Within r²SCAN, Hf$_4$C$_2$N (C2/m) is found to have a density of states at the Fermi energy of 0.31 per eV per atom.
Within HSE06, Li2CoF5 (C2/c) is found to have a calculated E$_{gap}$ of 4.21 eV.